crystal & space group & method & mass of Th per volume by the RPA [g/cm³] \\
\hline
Th3Pd2Si4 & C2/m & derived from the RPA on the volume (on r2SCAN's orbitals) & 6.19 \\